Calculated properties

Crystal; Symmetry; Case; Theory; Frequency below which heat is carried in 100 nm grains (50%) [cm-1]; Frequency below which heat is carried in 100 nm grains (90%) [cm-1]
CaPdP2O7; Imma; at 600 K; r²SCAN; 75; 293